DFT results

* ordered Ba₀.₂Sr₀.₄Ca₀.₄F₂ in No. 139: r²SCAN modulus of rigidity (G) 33.8 GPa, elastic modulus 88.2 GPa, Poisson coefficient 0.31, ρ_calc 4.10 g cm⁻³, bulk modulus B 75.7 GPa, A^U 0.24
* Nb2PdBe3 in P63/mmc: r²SCAN modulus of rigidity (G) 92 GPa, elastic modulus 234 GPa
* CsTlPb in Cm: GGA-PBEsol modulus of rigidity (G) 7 GPa, elastic modulus 18 GPa
* NaCl-type thallium monobromide: r2SCAN+rVV10 modulus of rigidity (G) 6.6 GPa, elastic modulus 18.0 GPa, Poisson coefficient 0.36, ρ_calc 6.56 g cm⁻³, bulk modulus B 22.1 GPa, A^U 13 [lab value: TlBr (CsCl type, Pm-3m): shear modulus = 8.96 GPa (single crystal, 298 K, Hill average of single-crystal constants, ultrasonic pulse); TlBr (Pm-3m): Young's modulus = 23 GPa, Poisson's ratio = 0.32, density = 7.54 g/cm³ (single crystal, 240 K), bulk modulus = 21.6 GPa]
* DyPd₂Si₂ in No. 139: r²SCAN modulus of rigidity (G) 59.2 GPa, elastic modulus 156 GPa, Poisson coefficient 0.32, ρ_calc 8.49 g cm⁻³, bulk modulus B 142 GPa, A^U 0.28
* SrCa₂UN₄ in No. 42: r²SCAN modulus of rigidity (G) 56 GPa, elastic modulus 141 GPa
* CaNdTe2 in P4/nmm: r²SCAN modulus of rigidity (G) 28 GPa, elastic modulus 72 GPa
* SrPdZn in Pnma: r²SCAN modulus of rigidity (G) 24.1 GPa, elastic modulus 63.7 GPa, Poisson coefficient 0.32, ρ_calc 6.46 g cm⁻³, bulk modulus B 58.5 GPa, A^U 0.41
* Y₂ZnIn₂ in No. 12: r²SCAN modulus of rigidity (G) 41.8 GPa, elastic modulus 104 GPa, Poisson coefficient 0.24, ρ_calc 6.35 g cm⁻³, bulk modulus B 67.5 GPa, A^U 0.25
* alpha-titanium: r²SCAN modulus of rigidity (G) 53.6 GPa, elastic modulus 139 GPa, Poisson coefficient 0.30, ρ_calc 4.59 g cm⁻³, bulk modulus B 118 GPa, A^U 0.03 [lab value: shear modulus = 42 GPa (α (hcp), polycrystal, 298 K), Young's modulus = 120 GPa (polycrystal, 99.4 wt.% purity), Poisson's ratio = 0.34 (>99% purity), density = 4.51 g/cm³ (hex), bulk modulus = 106 GPa (298 K)]
* Ag₂PdSnF₈ in No. 2: r²SCAN modulus of rigidity (G) 8.2 GPa, elastic modulus 22.6 GPa, Poisson coefficient 0.38, ρ_calc 5.40 g cm⁻³, bulk modulus B 29.1 GPa, A^U 12
* Ca₅Zn₂Ga in No. 140: r²SCAN modulus of rigidity (G) 17.2 GPa, elastic modulus 43.8 GPa, Poisson coefficient 0.27, ρ_calc 2.86 g cm⁻³, bulk modulus B 31.7 GPa, A^U 1.0